Computed values

Calculations on Ba2ScInS5 (space group No. 36) with r²SCAN+rVV10 yield a bulk elastic modulus of 48 GPa.